Al4Se3S3 (space group Cm) by PBEsol+D3 (remark: doubtful: it includes the strain energy of another functional's geometry) => mixing energy relative to Al2Se3 and Al2S3 in the P3m1 structure 10.37 meV per atom
rhombohedral RbUBr6 (space group R-3) by r2SCAN+rVV10 => average Bader volume of Rb 30.6 Å³, average Bader volume of U 18.5 Å³, average Bader volume of Br 37.7 Å³
monoclinic CrSnTe3 (space group P2_1/m) by r2SCAN+rVV10 => density of states at the Fermi level with spin-orbit coupling 0.38 per eV per atom
hexagonal Y10RuAl3 (space group P6_3/mmc) by r2SCAN => EFG Vzz (Ru) 10.9 ×10²¹ V/m², EFG asymmetry parameter η at the Ru site 0.00, magnitude of e²qQ/h at the Ru site 121 MHz, highest Ru NQR frequency 36.2 MHz, EFG Vzz (Al) -1.43 ×10²¹ V/m², EFG asymmetry parameter η at the Al site 0.73
monoclinic Ba4O3F2 (space group C2/m), conduction-band electrons by r2SCAN + SOC => absolute Seebeck coefficient S(T = 900 K) at doping level N = 1e+18 cm⁻³ -658 μV K⁻¹, absolute Seebeck coefficient S(T = 900 K) at doping level N = 1e+19 cm⁻³ -460 μV K⁻¹, absolute Seebeck coefficient S(T = 900 K) at doping level N = 1e+20 cm⁻³ -264 μV K⁻¹, absolute Seebeck coefficient S(T = 900 K) at doping level N = 1e+21 cm⁻³ -85 μV K⁻¹
CaP (space group P-62m), holes by HSE06 + SOC => absolute Seebeck coefficient S(T = 600 K) at doping level N = 1e+18 cm⁻³ 555 μV K⁻¹, absolute Seebeck coefficient S(T = 600 K) at doping level N = 1e+19 cm⁻³ 358 μV K⁻¹, absolute Seebeck coefficient S(T = 600 K) at doping level N = 1e+20 cm⁻³ 177 μV K⁻¹, absolute Seebeck coefficient S(T = 600 K) at doping level N = 1e+21 cm⁻³ 54 μV K⁻¹
tetragonal BaGe2As2 (space group P4_2mc) by r2SCAN+rVV10 and r2SCAN => frequency of the strongest IR mode 261 cm⁻¹, infrared intensity IIR of the strongest IR-active phonon 292 km/mol, total integrated IR intensity 910 km/mol, highest infrared-active longitudinal optical mode frequency 272 cm⁻¹
Ni7SbAs2 (space group I4/mmm) by r2SCAN => Ni 3d PDOS at EF (states/eV/Ni atom) 0.71, Sb 5s PDOS at EF (states/eV/Sb atom) 0.073, Sb 5p PDOS at EF (states/eV/Sb atom) 0.33, As 4s PDOS at EF (states/eV/As atom) 0.031, As 4p PDOS at EF (states/eV/As atom) 0.38
Y2Pd7Al12 (space group P-6) by r2SCAN => free-carrier plasma energy without interband screening 3.50 eV, lowest principal unscreened plasma frequency 2.11 eV, energy of the lowest plasmon mode 15.99 eV, Q_LSP (−ε′/ε″) at 633 nm 0.11, solar energy absorption of an opaque layer 41 %, luminous transmittance of a 10 nm thick film 26 %
orthorhombic Y3Zn3Ge (space group Imm2) by r2SCAN => stiffness coefficient c11 96.2 GPa, stiffness coefficient c12 56.3 GPa, stiffness coefficient c13 41.0 GPa, stiffness coefficient c22 131 GPa, stiffness coefficient c23 43.6 GPa, stiffness coefficient c33 142 GPa
scheelite-type CaMoO4 (space group I41/a), Mn on Mo's site by r2SCAN with HSE06 band edges (remark: further charges may be stable) => PL FWHM (300 K, hole capture, initial charge -1) 0.64 eV
rhombohedral Hf2Co17 (space group R-3m) by PBEsol+DMFT at 600 K with a fixed double counting, paramagnetic => band gap of the paramagnetic state from DMFT 0.0 eV, m*/m_DFT from DMFT 2.04, linear specific-heat coefficient γ (DMFT, per f.u.) 299.9 mJ/(mol K²), maximum instantaneous local moment along a single axis (DMFT) 1.63 Bohr magnetons, largest screened local moment along one axis from paramagnetic DMFT 0.86 Bohr magnetons
rhombohedral Sr3(BO3)2 (space group R-3c) by r2SCAN => in-plane (ab) electron effective mass 0.58 m0, effective electron mass in the c direction 0.36 m0
olivine-type Ca2SiS4 by r2SCAN => E_form -1.77 eV per atom
trigonal AgCuF6 (space group P312) by SevenNet-l3i5 (machine-learned potential) => min. optical phonon freq. at Γ (imag. as negative) 110.4 cm⁻¹
tetragonal CaLa2Sb2 (space group P4/mbm) by r2SCAN+rVV10 => computed electronic band gap Eg with SOC included 0.00 eV